Formula & Symmetry & Method & Remark & Result \\
\hline
GeAsH & P3m1 & PBEsol & - & unit-cell volume (3 atoms) 60.48 Å³ \\
C15 Al2Lu & - & B3LYP & - & conventional cell volume (24 atoms) 472.1 Å³ \\
NiMg2La & Cmcm & r²SCAN+rVV10 & - & volume of the unit cell 353.0 Å³; number of atoms in the cell 16 \\
Ga2Sc2YN5 & I4/mmm & PBEsol & - & volume of the unit cell (Z = 2) 227.9 Å³ \\
Mg2La2S5 & Cmc21 & PBE & - & cell volume 792.4 Å³; number of atoms in the cell 36 \\
Tl7Se2Br3 & P21/m & r2SCAN & - & volume of the conventional unit cell (Z = 2) 844.3 Å³; volume per atom 35.18 Å³ \\
ScIrSi3 & I4mm & r2SCAN & - & unit cell volume 162.3 Å³; number of atoms in the cell 10; volume per atom 16.23 Å³ \\
Ta3NbC4 & Pm-3m & LAK & - & cell volume V 90.99 Å³; number of atoms in the cell 8; volume per atom 11.37 Å³ \\
NbTa5O15 & P1 & r2SCAN & - & unit cell volume (21 atoms) 268.6 Å³ \\
MnRh2 & C2/m & r2SCAN & not the ground state & conventional cell volume 166.3 Å³; number of formula units Z 4; volume per atom 13.86 Å³ \\
Al2PdLi & Fm-3m & r2SCAN & - & volume of the unit cell (Z = 4) 223.9 Å³ \\
SnZnCu2Se4 & I-42m & optB88-vdW & - & cell volume V (16 atoms) 382.2 Å³ \\